Simulation summary

Calculations on YAlP2 (space group P3m1) with vdW-DF2 yield a conventional cell volume (4 atoms) of 109.2 Å³. Calculations on WS2 (space group P63/mmc) with vdW-DF-cx yield a conventional cell volume (Z = 2) of 106.0 Å³ and a volume per atom of 17.66 Å³. Calculations on BaSeSO6 (space group R3) with DFT (LDA) yield a conventional cell volume (hexagonal axes) of 541.7 Å³ and a number of atoms in the cell of 27. Calculations on RbLi3TiS4 (space group R3m) with HSEsol yield a conventional cell volume (hexagonal axes, Z = 3) of 664.7 Å³.